First-principles data

Formula & Space group & Functional & Remark & Result & experiment \\
\hline
Cu$_{2}$FeCrO$_{4}$ & P2/m & r²SCAN+U & the magnetic order is undecided & site magnetic moment (max.) 3.98 Bohr magnetons; magnetisation μ$_{0M}$ 0.26 T; energy of the lowest non-ferromagnetic order relative to the ferromagnetic state -19 meV per magnetic atom & - \\
Mo$_{3}$Se$_{4}$ & P6$_{3}$/m & DFT (r2SCAN) & the magnetic order is undecided & site magnetic moment (max.) 0.36 Bohr magnetons; magnetisation μ$_{0M}$ 0.11 T; absolute spin polarisation at the Fermi level 23 %; energy of the lowest non-ferromagnetic order relative to the ferromagnetic state 1 meV per magnetic atom & - \\
ZrNi4Ir & F-43m & DFT-PBE & - & site magnetic moment (max.) 0.30 Bohr magnetons; magnetisation μ$_{0M}$ 0.18 T; absolute spin polarisation at the Fermi level 8 %; energy of the lowest non-ferromagnetic order relative to the ferromagnetic state 4 meV per magnetic atom & - \\
MnPtO$_{3}$ & R3c & DFT (r2SCAN) & - & site magnetic moment (max.) 3.90 Bohr magnetons; magnetisation μ$_{0M}$ 0.00 T; energy of the lowest non-ferromagnetic order relative to the ferromagnetic state -55.4 meV per magnetic atom & - \\
EuZn2Al2 & I4/mmm & DFT (r2SCAN) & - & site magnetic moment (max.) 6.78 Bohr magnetons; magnetisation μ$_{0M}$ 0.00 T; absolute spin polarisation at the Fermi level 0.0 %; energy of the lowest non-ferromagnetic order relative to the ferromagnetic state -18 meV per magnetic atom & - \\
VMn$_{3}$Rh$_{4}$ & Im$\bar{3}$m & DFT (r2SCAN) & - & site magnetic moment (max.) 3.87 Bohr magnetons; magnetisation μ$_{0M}$ 1.49 T; absolute spin polarisation at the Fermi level 69 %; energy of the lowest non-ferromagnetic order relative to the ferromagnetic state 23 meV per magnetic atom & - \\
V2FeP3 & R-3c & DFT (r2SCAN) & - & site magnetic moment (max.) 2.39 Bohr magnetons; magnetisation μ$_{0M}$ 0.00 T; absolute spin polarisation at the Fermi level 0.0 % & - \\
LiV$_{2}$F$_{6}$ & P4$_{2}$/mnm & DFT (r2SCAN) & - & site magnetic moment (max.) 1.91 Bohr magnetons; magnetisation μ$_{0M}$ 0.58 T; absolute spin polarisation at the Fermi level 100 %; energy of the lowest non-ferromagnetic order relative to the ferromagnetic state 14 meV per magnetic atom & - \\
AgAlCl$_{5}$ & C2/m & r²SCAN+rVV10 & - & site magnetic moment (max.) 0.38 Bohr magnetons; magnetisation μ$_{0M}$ 0.00 T; energy of the lowest non-ferromagnetic order relative to the ferromagnetic state -3 meV per magnetic atom & - \\
Ti$_{2}$CuBe$_{3}$ & R$\bar{3}$m & DFT (LDA) & - & site magnetic moment (max.) 0.64 Bohr magnetons; magnetisation μ$_{0M}$ 0.34 T; absolute spin polarisation at the Fermi level 40 %; energy of the lowest non-ferromagnetic order relative to the ferromagnetic state 9 meV per magnetic atom & TiBe1.5Cu0.5 (alloy, Fd-3m): saturation moment per atom 0.08 μB (from spontaneous magnetization) \\
PuRh$_{3}$ & Pm$\bar{3}$m & DFT-PBE & - & site magnetic moment (max.) 4.10 Bohr magnetons; magnetisation μ$_{0M}$ 0.59 T; absolute spin polarisation at the Fermi level 60 %; energy of the lowest non-ferromagnetic order relative to the ferromagnetic state 25 meV per magnetic atom & - \\
BeCoF$_{5}$ & C2/c & r²SCAN+U & - & site magnetic moment (max.) 3.17 Bohr magnetons; magnetisation μ$_{0M}$ 0.00 T; energy of the lowest non-ferromagnetic order relative to the ferromagnetic state -45.4 meV per magnetic atom & - \\
Mn5Pd13Ge2 & Amm2 & DFT-PBE & - & site magnetic moment (max.) 4.06 Bohr magnetons; magnetisation μ$_{0M}$ 0.89 T; absolute spin polarisation at the Fermi level 44 %; energy of the lowest non-ferromagnetic order relative to the ferromagnetic state 9.2 meV per magnetic atom & - \\
Li$_{2}$RhF$_{7}$ & P4$_{2}$/m & DFT-PBE & - & site magnetic moment (max.) 0.94 Bohr magnetons; magnetisation μ$_{0M}$ 0.00 T; absolute spin polarisation at the Fermi level 0.0 %; energy of the lowest non-ferromagnetic order relative to the ferromagnetic state 0.0 meV per magnetic atom & - \\
Cu$_{3}$MnS$_{4}$ & P$\bar{4}$3m & DFT (r2SCAN) & - & site magnetic moment (max.) 2.29 Bohr magnetons; magnetisation μ$_{0M}$ 0.00 T; energy of the lowest non-ferromagnetic order relative to the ferromagnetic state -4 meV per magnetic atom & - \\
MgFe$_{2}$O$_{4}$ (magnesium ferrite) & Cmcm & r²SCAN+U & - & site magnetic moment (max.) 3.90 Bohr magnetons; magnetisation μ$_{0M}$ 0.00 T; energy of the lowest non-ferromagnetic order relative to the ferromagnetic state -105 meV per magnetic atom & MgFe2O4 (Fd-3m): saturation magnetisation 0.145 T (depends on heat treatment); MgFe2O4 (spinel, Fd-3m): ordered moment 3.89 μB (for Fe, Fe3+ on tetrahedral A site, 14 mol% Mg on A sites, neutron diffraction) \\